Simulation summary

Calculations on LuCu4Be (P-6m2) with r2SCAN yield a density ρ of 8.92 g/cm3, a signed distance to the hull of all other phases (positive above) of 48 meV per atom, an atomization energy per atom of 4.11 eV per atom and an electronic DOS g(E_F) of 0.53 per eV per atom.
With r2SCAN, we obtain for the (211) surface of Ga₄Mn (#229) (outermost layer 2 Ga, subsurface MnGa₂ and, on the other side, outermost layer MnGa₂, subsurface 2 Ga) an averaged surface energy E_surf of 1.23 J m-2 and a tensile surface stress averaged over both faces and all in-plane directions of -0.4 N/m.
With PBEsol, we obtain for Pb₅Si₂C (#156) (remark: without LO-TO splitting) a highest Γ-point phonon frequency of 855 cm-1.
Calculations on the (101̄0) surface of In₂CaP₂ (#194) (outermost layer In (out of InP), subsurface P (out of InP) and Ca) with r2SCAN yield a workfunction of 3.45 eV.
Calculations on the (100) surface of Ti6IrCo (I4/mmm) (6.4 Å film) with PBEsol+DMFT yield a maximum dynamically screened moment of a d shell in the paramagnetic state of 0.425 μ_B, a highest instantaneous on-site magnetic moment of the d electrons of 1.753 μ_B and a quasiparticle mass renormalization of 1.307.
With r2SCAN, we obtain for Ir₂SmBa₃O₉ (#194) an absolute local spin moment on Ir with SOC included and 4f moments omitted of 0.14 μ_B and a net spin magnetic moment with spin-orbit coupling, excluding 4f moments of 0.77 μB per formula unit.
With r2SCAN, we obtain for Bi₂GeO₅ (#36) (at 300 K) a 50% thermal conductivity accumulation frequency of 42 cm-1 and a 90% thermal conductivity accumulation frequency of 403 cm-1.
Calculations on PbCd3S3Se (R3m) (at 4 GPa) with HSE06 yield a unit cell dimension a of 4.144 Å, a cell length c of 43.16 Å, a density ρ of 5.586 g/cm3, an average nearest-neighbour interatomic distance of 2.548 Å, a shortest Cd–neighbor distance in the first coordination shell of 2.503 Å and a longest center-to-vertex distance in the Cd coordination polyhedron of 2.589 Å.
With r2SCAN+rVV10 with HSE06 band edges, we obtain for a film of V₃Sb (100) on SnO₂ (100) (remark: this method failed a lab check: a barrier's change between two metals on one substrate) an E_c − E_F at the interface of -0.49 eV and an E_F − E_v at the interface of 3.35 eV.
Calculations on Ga₅N₃P₂ (#166) with PET-OMAD-S (machine-learned potential) yield a bulk modulus K of 147 GPa.
With r2SCAN, we obtain for GdCsSiS₄ (#19) (remark: the magnetic order is undecided) a magnetization M of 0.00 Bohr magnetons per atom.
With r2SCAN, we obtain for rock-salt SrO (Fm-3m) a (∂E_g/∂T)_V at 300 K of -0.39 meV/K, an electron-phonon zero-point renormalization of the band gap (fixed lattice) of -355 meV and a constant-volume vibrational band-gap renormalisation at 300 K of -402 meV.
Calculations on Cs2BeH4 (Pnma) with r2SCAN with spin–orbit coupling yield a spin-orbit-induced spin splitting in the valence band of 0.00 meV, a valence-band linear Rashba/Dresselhaus spin-splitting coefficient of 0.00 eV Å, a spin splitting Δ_CB of 0.00 meV and a k-linear conduction-band spin-splitting coefficient of 0.00 eV Å.
With r2SCAN+U, we obtain for FeMg₄O₅ (#2) a max. atomic-sphere spin moment m_s of 3.45 μ_B.
With r2SCAN, we obtain for CuPd₆Mg₅ (#71) an interband part of Im ε(ω) at a photon energy of 0.5 eV of 46, an interband part of Im ε(ω) at a photon energy of 0.75 eV of 27, an interband part of Im ε(ω) at a photon energy of 1 eV of 17, an interband part of Im ε(ω) at a photon energy of 1.25 eV of 12, an interband part of Im ε(ω) at a photon energy of 1.5 eV of 12 and an interband part of Im ε(ω) at a photon energy of 2 eV of 11.
With r2SCAN, we obtain for SrMgP2O7 (P21/c) an electron effective mass at 33° from the normal to the bc plane of 0.48 mₑ and an effective mass of electrons in the plane perpendicular to that direction of 0.50 mₑ.
Calculations on Eu2FeSbO6 (C2/m) with HSE06 yield a calculated energy gap for one spin direction of 3.80 eV.
Calculations on Pt₁₂NiMn₃ (#123) with r2SCAN yield a number of electrons in occupied 3d states per Mn atom of 5.5, a Mn 3d-band center vs. E_F (occupied states) of -2.86 eV, a number of electrons in occupied 3d states per Ni atom of 8.7, a Ni 3d-band center vs. E_F (occupied states) of -1.92 eV, a number of electrons in occupied 5d states per Pt atom of 9.0 and a Pt 5d-band center vs. E_F (occupied states) of -3.50 eV.
Calculations on NiZr₃P₂ (#62) with r2SCAN yield a CIE L* of 75, a color coordinate a* of 0.00, a CIE 1976 b* coordinate of 3 and a chroma C* of 3.
With r2SCAN, we obtain for interfacial Ni_Pt in PtSi(110)/Si(111) (1.3×10¹⁴ per cm²) (remark: an idealized interface; this method failed its lab check) an energy to transfer the dopant from the PtSi interior to the interface of 0.15 eV and a dopant-induced shift of the electron Schottky barrier of 0.01 eV.
Calculations on ZnLiRbTe₂ (#119) with PBEsol yield a density ρ of 4.772 g/cm3, an average nearest-neighbour interatomic distance of 2.922 Å, a unit cell dimension a of 4.382 Å, a cell length c of 14.97 Å and an average nearest-neighbor distance at the 8-coordinate Rb site of 3.769 Å.
With r2SCAN with HSE06 band edges, we obtain for O replacing N in Mg₂AsN₃ (#36) (site 8b at 0.15 0.19 0.41) an emission linewidth at 300 K for hole capture by the -1 charge state of 0.64 eV.
Calculations on Mg₄Ca₂Te₃S₃ (#12) with r2SCAN yield an effective mass of electrons of 0.46 mₑ.
With r2SCAN+rVV10, we obtain for C₅H₉NO₆P₂S (#2) a ΔE(VB1–VB2) of 0.30 eV.